Task: estimate the r2SCAN result for trigonal Se (space group P3221) (remark: doubtful: it relaxed to a cell whose proportions differ from the given one's by over 8%).
Answer: volume of the conventional unit cell 87.10 Å³ and number of atoms in the cell 3

Task: estimate the r2SCAN result for TiSn2 (space group I4/mcm).
Answer: volume of the conventional unit cell (Z = 4) 275.8 Å³

Task: estimate the vdW-DF-C09 result for Ga₂Li₂SiGe (space group P4̄m2, #115).
Answer: volume of the conventional unit cell 104.5 Å³, number of formula units Z 1 and volume per atom 17.42 Å³

Task: estimate the MACE-MPA-0 (machine-learned potential) result for SnNiNb (space group F4̄3m, #216).
Answer: volume of the conventional unit cell 214.8 Å³ and number of atoms in the cell 12

Q: What does r2SCAN give for V₂RuTiN₄ (space group P3m1, #156)?
A: The volume of the conventional unit cell (Z = 1) is 84.61 Å³ and the volume per atom is 10.58 Å³.

Task: estimate the PBE+U result for Ga₂V₂BaO₇ (space group P1, #1).
Answer: volume of the conventional unit cell 209.6 Å³ and number of formula units Z 1

Task: estimate the revTPSS result for TiZrCa₂O₆ (space group P4/mmm, #123).
Answer: volume of the conventional unit cell 129.3 Å³ and number of atoms in the cell 10

Task: estimate the PBE result for TiZr₂O₃ (space group P6̄2m, #189).
Answer: volume of the conventional unit cell (Z = 1) 73.98 Å³

Task: estimate the PET-MAD-S 1.6 (machine-learned potential) result for AlBNAs (space group Cm, #8).
Answer: volume of the conventional unit cell (8 atoms) 129.7 Å³

Q: What does r2SCAN give for BeSrK₂I₄Br₂ (space group Cmc2₁, #36)?
A: The volume of the conventional unit cell (Z = 4) is 1578 Å³.

Q: What does r2SCAN give for Os₄YB₄ (space group P4₂/n, #86)?
A: The volume of the conventional unit cell (Z = 2) is 225.9 Å³ and the volume per atom is 12.55 Å³.

Q: What does PBEsol give for AgK₂Fr₃P₂ (space group R3̄m, #166)?
A: The volume of the conventional unit cell (hexagonal axes, Z = 3) is 839.9 Å³ and the volume per atom is 34.99 Å³.

Task: estimate the r2SCAN result for RhRu₂Mn₃Si₃ (space group Amm2, #38).
Answer: volume of the conventional unit cell (Z = 2) 245.0 Å³

Task: estimate the LDA result for ZrHf₂Lu (space group Pmm2, #25).
Answer: volume of the conventional unit cell 88.12 Å³ and number of atoms in the cell 4

Task: estimate the mBEEF result for Sc₃SiSe₂ (space group Immm, #71).
Answer: volume of the conventional unit cell (Z = 2) 249.2 Å³ and volume per atom 20.76 Å³

Q: What does LDA give for 2H-SnS2 (space group P-3m1)?
A: The volume of the conventional unit cell (Z = 1) is 64.78 Å³.

Q: What does LDA give for InBiS₃ (space group R3m, #160)?
A: The volume of the conventional unit cell (hexagonal axes, 15 atoms) is 344.5 Å³.

Q: What does AM05 give for MoW₂SiC₄ (space group P3m1, #156)?
A: The volume of the conventional unit cell (Z = 1) is 95.37 Å³.

Task: estimate the PBEsol result for HfCs₂Cl₃I₃ (space group R3m, #160).
Answer: volume of the conventional unit cell (hexagonal axes) 1033 Å³, number of formula units Z 3 and volume per atom 38.28 Å³

Q: What does PET-OMat-S (machine-learned potential) give for GeSi₆C₇ (space group R3m, #160)?
A: The volume of the conventional unit cell (hexagonal axes, 42 atoms) is 450.1 Å³.

Q: What does r²SCAN+rVV10 give for Be₃CaSrO₅ (space group P3, #143)?
A: The volume of the conventional unit cell (10 atoms) is 118.3 Å³.

Task: estimate the r²SCAN+rVV10 result for K₂P₃ (space group Fmmm, #69).
Answer: volume of the conventional unit cell (Z = 8) 1118 Å³

Task: estimate the HSE06 result for Al₄SrBaS₄Se₄ (space group C222, #21).
Answer: volume of the conventional unit cell 742.8 Å³ and number of formula units Z 2

Q: What does r2SCAN give for SrTiTeO6 (space group P312)?
A: The volume of the conventional unit cell (Z = 1) is 125.3 Å³.